DFT results

* Mg2Ge2P3As [C2]: PET-MAD-S 1.6 (machine-learned potential) unit-cell volume 364.7 Å³, number of atoms in the cell 16
* nitronium nitrate (nitrogen pentoxide) [P6₃/mmc, no. 194]: r2SCAN+D4 unit cell volume 162.1 Å³, number of formula units Z 2
* TaWAl6 [C2/m]: PBEsol unit cell volume (Z = 2) 243.9 Å³
* Mn2CrOsO6 [R3]: r2SCAN+U volume of the conventional unit cell (hexagonal axes, 30 atoms) 318.9 Å³
* MnFe5Tl4 [P4/mmm]: HISS (remark: doubtful: it relaxed to a cell whose proportions differ from the given one's by over 8%) volume of the unit cell 190.1 Å³, number of atoms in the cell 10
* B₂Ba₃Hf₃O₁₂ [P6̄2m, no. 189]: r2SCAN unit cell volume (Z = 1) 285.2 Å³
* GaNbO₄ (gallium niobate) [C2/m, no. 12]: r2SCAN+rVV10 unit cell volume (Z = 4) 296.9 Å³
* ScPdGe [P-62m]: r2SCAN conventional cell volume (9 atoms) 153.9 Å³
* CoNiSnZr [F4̄3m, no. 216]: PBEsol cell volume V (16 atoms) 239.0 Å³
* K2Mg3SiP4 [C222]: r2SCAN unit cell volume (20 atoms) 485.4 Å³
* CoHfNiSi₂ [P4₂/mmc, no. 131]: PBEsol volume of the unit cell (Z = 2) 131.0 Å³
* Bi₈SeSn [I4, no. 79]: r2SCAN+rVV10 volume of the conventional unit cell (20 atoms) 671.4 Å³
* WSe3 [P4/nmm]: PBEsol cell volume (8 atoms) 267.1 Å³
* RbBr₃ (rubidium tribromide) [C2/m, no. 12]: r2SCAN+rVV10 unit cell volume (8 atoms) 286.6 Å³
* BaHgSr [I4mm, no. 107]: r2SCAN volume of the conventional unit cell (Z = 2) 252.2 Å³
* Al₃Ba₂GaSe₈ [Pm, no. 6]: PBEsol conventional cell volume (14 atoms) 392.2 Å³, volume per atom 28.02 Å³
* Cd31CmAsTe23S8 [Cm]: r2SCAN+rVV10 unit cell volume 4083 Å³, number of atoms in the cell 128
* Ru2Al3 [I4/mmm]: r2SCAN unit-cell volume 134.9 Å³, number of formula units Z 2, volume per atom 13.49 Å³
* As₃Ba₂Ta [C2/c, no. 15]: r2SCAN+rVV10 unit cell volume (Z = 8) 1545 Å³
* AlH₆LiRb₂ [P3̄m1, no. 164]: r2SCAN unit cell volume (Z = 1) 145.6 Å³, volume per atom 14.56 Å³
* GaTmZn [P6₃mc, no. 186]: r2SCAN unit cell volume (6 atoms) 114.2 Å³, volume per atom 19.03 Å³
* Be3HgZn3S7 [R3m]: PBEsol unit-cell volume (hexagonal axes, 42 atoms) 746.2 Å³, volume per atom 17.77 Å³
* AlLi₃Se₃ [Cm, no. 8]: HSE06 unit cell volume 300.6 Å³, number of formula units Z 2
* Li₄NpO₅ [I4/m, no. 87]: HISS unit-cell volume 193.1 Å³, number of formula units Z 2, volume per atom 9.654 Å³